Calculated properties

alpha-lithium aluminum hydride, negative charge carriers (e⁻); HSE06 + SOC; Seebeck coefficient at 300 K (doping 1e+18 per cm³): -515 μV/K; Seebeck coefficient at 300 K (doping 1e+19 per cm³): -319 μV/K; Seebeck coefficient at 300 K (doping 1e+20 per cm³): -147 μV/K; Seebeck coefficient at 300 K (doping 1e+21 per cm³): -59 μV/K
tantalum oxynitride (I4$_1$md, #109), negative charge carriers (e⁻); HSE06 + SOC; Seebeck coefficient at 300 K (doping 1e+18 per cm³): -421 μV/K; Seebeck coefficient at 300 K (doping 1e+19 per cm³): -227 μV/K; Seebeck coefficient at 300 K (doping 1e+20 per cm³): -75 μV/K
BaPd(SeO$_3$)$_2$ (C2/c, #15), hole-type charge carriers; r2SCAN + SOC; Seebeck coefficient at 300 K (doping 1e+18 per cm³): 586 μV/K; Seebeck coefficient at 300 K (doping 1e+19 per cm³): 389 μV/K; Seebeck coefficient at 300 K (doping 1e+20 per cm³): 200 μV/K; Seebeck coefficient at 300 K (doping 1e+21 per cm³): 67 μV/K
C$_3$H$_4$LiN$_7$O (P$\bar{1}$, #2), hole-type charge carriers; HSE06 + SOC; Seebeck coefficient at 300 K (doping 1e+18 per cm³): 734 μV/K; Seebeck coefficient at 300 K (doping 1e+19 per cm³): 535 μV/K; Seebeck coefficient at 300 K (doping 1e+20 per cm³): 336 μV/K; Seebeck coefficient at 300 K (doping 1e+21 per cm³): 128 μV/K
Ca$_5$Nb$_4$O$_{15}$ (P$\bar{3}$m1, #164), negative charge carriers (e⁻); r2SCAN + SOC; Seebeck coefficient at 300 K (doping 1e+18 per cm³): -613 μV/K; Seebeck coefficient at 300 K (doping 1e+19 per cm³): -420 μV/K; Seebeck coefficient at 300 K (doping 1e+20 per cm³): -257 μV/K; Seebeck coefficient at 300 K (doping 1e+21 per cm³): -122 μV/K
Sr2Mg2P3 (C2/m), holes; r2SCAN + SOC (remark: The undoped crystal's own electrons and holes change the coefficient by 10 μV/K or more up to 10¹⁹ per cm³ at 900 K, and the second set's often at heavier doping and lower temperature too. Those values hang on the gap, and on giving electrons and holes the same relaxation time. r2SCAN usually makes a gap too narrow. HSE06 gives these bands a gap of 1.10 eV); Seebeck coefficient at 300 K (doping 1e+18 per cm³): 510 μV/K; Seebeck coefficient at 300 K (doping 1e+19 per cm³): 314 μV/K; Seebeck coefficient at 300 K (doping 1e+20 per cm³): 139 μV/K; Seebeck coefficient at 300 K (doping 1e+21 per cm³): 14 μV/K
tetragonal Tl2HgSnTe4 (I-42m, no. 121), mobile electrons; HSE06 + SOC; Seebeck coefficient at 300 K (doping 1e+18 per cm³): -375 μV/K; Seebeck coefficient at 300 K (doping 1e+19 per cm³): -187 μV/K; Seebeck coefficient at 300 K (doping 1e+20 per cm³): -62 μV/K; Seebeck coefficient at 300 K (doping 1e+21 per cm³): -35 μV/K
SrC$_2$O$_4$·H$_2$O (P$\bar{1}$, #2), negative charge carriers (e⁻); r2SCAN + SOC; Seebeck coefficient at 300 K (doping 1e+18 per cm³): -684 μV/K; Seebeck coefficient at 300 K (doping 1e+19 per cm³): -486 μV/K; Seebeck coefficient at 300 K (doping 1e+20 per cm³): -290 μV/K; Seebeck coefficient at 300 K (doping 1e+21 per cm³): -112 μV/K